{"compound": "BeSiS3", "space_group": "P42/mnm", "method": "r²SCAN, harmonic", "upper bound over lower bound of the lowest forbidden phonon frequency range (DFT-r2SCAN, 1 if there is none)": 1.12, "ZPVE (r²SCAN) [meV atom⁻¹]": 63.3, "lattice vibrational entropy (r2SCAN, T = 298 K) [J/(mol K)]": 98.5}
{"compound": "La3Rh3Sn", "space_group": "Cmcm", "method": "r²SCAN", "convex hull distance ΔE_hull [meV atom⁻¹]": 69, "E_coh per atom [eV atom⁻¹]": 5.28, "electronic density of states at the Fermi level N(EF) [per eV per atom]": 0.84, "bare electronic specific heat coefficient γ [mJ/(mol K²)]": 13.86, "density ρ [g/cm3]": 8.50, "formation energy with SOC [eV atom⁻¹]": -0.796}
{"compound": "Ti2W3(0001) surface", "space_group": "R-3m", "system": "9.1 Å thick layer", "method": "PBEsol+DMFT", "Sommerfeld coefficient γ [mJ/(mol K²)]": 18.465}
{"compound": "Fe2Co3(0001) surface", "space_group": "R-3m", "system": "10.1 Å thick layer", "method": "PBEsol+DMFT", "remark": "not the ground state", "Sommerfeld coefficient γ [mJ/(mol K²)]": 85.50}
{"compound": "AgCo(SO4)2", "space_group": "C2/m", "method": "r²SCAN+U", "convex hull distance ΔE_hull [meV atom⁻¹]": 5, "electronic density of states at the Fermi level N(EF) [per eV per atom]": 0.09, "bare electronic specific heat coefficient γ [mJ/(mol K²)]": 2.5, "density ρ [g/cm3]": 4.05}
{"compound": "Rb2CrU2S6", "space_group": "C2/m", "method": "r²SCAN+rVV10", "convex hull distance ΔE_hull [meV atom⁻¹]": 64, "E_coh per atom [eV atom⁻¹]": 4.82, "electronic density of states at the Fermi level N(EF) [per eV per atom]": 0.27, "bare electronic specific heat coefficient γ [mJ/(mol K²)]": 7.0, "density ρ [g/cm3]": 4.80}
{"compound": "La2MgPd4Ga3", "space_group": "P-4m2", "method": "r²SCAN", "convex hull distance ΔE_hull [meV atom⁻¹]": 22, "E_coh per atom [eV atom⁻¹]": 4.27, "electronic density of states at the Fermi level N(EF) [per eV per atom]": 0.63, "bare electronic specific heat coefficient γ [mJ/(mol K²)]": 14.8, "density ρ [g/cm3]": 7.78}
{"compound": "Hf3Zr3CoSb2", "space_group": "P-62m", "method": "PBEsol+DMFT", "Sommerfeld coefficient γ [mJ/(mol K²)]": 17.379}
{"compound": "CeIr4B4", "space_group": "P4_2/n", "method": "r²SCAN", "convex hull distance ΔE_hull [meV atom⁻¹]": 9, "E_coh per atom [eV atom⁻¹]": 6.99, "electronic density of states at the Fermi level N(EF) [per eV per atom]": 0.40, "bare electronic specific heat coefficient γ [mJ/(mol K²)]": 8.46, "density ρ [g/cm3]": 13.55}
{"compound": "Ba2AuP", "space_group": "Fm-3m", "method": "PET-OMAD-S (machine-learned potential)", "frequency of the lowest Γ-point optical mode (negative values denote imaginary frequencies) [cm-1]": 63.06, "average linear thermal expansion coefficient at 300 K [ppm/K]": 19.22, "Grüneisen parameter at 300 K": 1.730, "Cp at 300 K [J/(mol K)]": 100.84, "standard entropy at 298.15 K [J/(mol K)]": 199.76}
{"compound": "YIr2P", "space_group": "I4_1/amd", "method": "r²SCAN", "convex hull distance ΔE_hull [meV atom⁻¹]": 0.0, "E_coh per atom [eV atom⁻¹]": 6.54, "electronic density of states at the Fermi level N(EF) [per eV per atom]": 0.43, "bare electronic specific heat coefficient γ [mJ/(mol K²)]": 4.08, "density ρ [g/cm3]": 12.14, "formation energy with SOC [eV atom⁻¹]": -1.079}
{"compound": "CaLaAu10", "space_group": "Pmmm", "method": "r²SCAN", "convex hull distance ΔE_hull [meV atom⁻¹]": 39, "E_coh per atom [eV atom⁻¹]": 3.82, "electronic density of states at the Fermi level N(EF) [per eV per atom]": 0.43, "bare electronic specific heat coefficient γ [mJ/(mol K²)]": 12.1, "density ρ [g/cm3]": 14.26, "formation energy with SOC [eV atom⁻¹]": -0.480}
{"compound": "Y3AlC", "space_group": "Pm-3m", "method": "r²SCAN, quasi-harmonic to first order, at constant pressure, with the electrons' part, if any", "r2SCAN isobaric heat capacity at 300 K [J/(mol K)]": 114.0}
{"compound": "MgZrIn", "space_group": "P63/mmc", "method": "r²SCAN", "convex hull distance ΔE_hull [meV atom⁻¹]": 35, "E_coh per atom [eV atom⁻¹]": 3.55, "electronic density of states at the Fermi level N(EF) [per eV per atom]": 0.39, "bare electronic specific heat coefficient γ [mJ/(mol K²)]": 2.73, "density ρ [g/cm3]": 5.90}
{"compound": "La3Pt2Ga4", "space_group": "C2/m", "method": "r²SCAN", "convex hull distance ΔE_hull [meV atom⁻¹]": 12, "E_coh per atom [eV atom⁻¹]": 4.84, "electronic density of states at the Fermi level N(EF) [per eV per atom]": 0.36, "bare electronic specific heat coefficient γ [mJ/(mol K²)]": 7.56, "density ρ [g/cm3]": 8.84, "formation energy with SOC [eV atom⁻¹]": -1.001}
{"compound": "Ti2VSi6", "space_group": "C222", "method": "PBEsol+DMFT", "Sommerfeld coefficient γ [mJ/(mol K²)]": 8.019}
{"compound": "Zr2IrPt", "space_group": "Amm2", "method": "r²SCAN", "convex hull distance ΔE_hull [meV atom⁻¹]": 11, "E_coh per atom [eV atom⁻¹]": 7.12, "electronic density of states at the Fermi level N(EF) [per eV per atom]": 0.74, "bare electronic specific heat coefficient γ [mJ/(mol K²)]": 6.92, "density ρ [g/cm3]": 12.62, "formation energy with SOC [eV atom⁻¹]": -1.070}
{"compound": "Ru2RhNi2Ga5", "space_group": "R-3m", "system": "-0.5% uniaxial strain parallel to [0001]", "method": "PBEsol+DMFT", "Sommerfeld coefficient γ [mJ/(mol K²)]": 10.07}
{"compound": "AgZnCr4Se8", "space_group": "F-43m", "method": "r²SCAN", "vibrational entropy S_vib at T = 50 K [J/(mol K)]": 49, "vibrational entropy S_vib at T = 100 K [J/(mol K)]": 160, "vibrational entropy S_vib at T = 200 K [J/(mol K)]": 347, "vibrational entropy S_vib at T = 298 K [J/(mol K)]": 475, "vibrational entropy S_vib at T = 600 K [J/(mol K)]": 711, "vibrational entropy S_vib at T = 1000 K [J/(mol K)]": 888}
{"compound": "MnPt5Cu2", "space_group": "I4/mmm", "method": "r²SCAN", "convex hull distance ΔE_hull [meV atom⁻¹]": 20, "E_coh per atom [eV atom⁻¹]": 5.26, "electronic density of states at the Fermi level N(EF) [per eV per atom]": 0.59, "bare electronic specific heat coefficient γ [mJ/(mol K²)]": 11.04, "density ρ [g/cm3]": 16.89, "formation energy with SOC [eV atom⁻¹]": -0.311}
{"compound": "WRuB4", "space_group": "P-6m2", "system": "(11-20) surface, 8.7 Å film", "method": "PBEsol+DMFT", "Sommerfeld coefficient γ [mJ/(mol K²)]": 6.084}
{"compound": "Y4ScIn", "space_group": "P2_1/m", "method": "r²SCAN", "convex hull distance ΔE_hull [meV atom⁻¹]": 118, "E_coh per atom [eV atom⁻¹]": 3.95, "electronic density of states at the Fermi level N(EF) [per eV per atom]": 0.82, "bare electronic specific heat coefficient γ [mJ/(mol K²)]": 11.64, "density ρ [g/cm3]": 4.78}
{"compound": "Au5NiBi", "space_group": "P4/mmm", "method": "PBEsol+DMFT", "remark": "doubtful: differences from other cells or methods may come from unequal k-meshes, smearings or other settings", "Sommerfeld coefficient γ [mJ/(mol K²)]": 13.713}
{"compound": "ScAu2Zn", "space_group": "Fm-3m", "system": "at: X", "method": "r²SCAN, harmonic, at constant volume", "Cv (r2SCAN, harmonic, T = 298 K) [J/(mol K)]": 96.8}